Computed values

[DFT (PBE)] ZrO2 (P42/nmc): average electron effective mass = 0.82 m_0
[r2SCAN meta-GGA] 6H-silicon carbide (No. 186), uniaxially strained by +1.5% along [0001] (remark: doubtful): average electron effective mass = 0.61 m_0; vs measured: unstrained SiC (6H, P63mc): electron mass = 0.61 m_e